## Sr2PtZn3Ga4 [P-4m2]
HISS results
unit cell volume (Z = 1): 203.3 Å³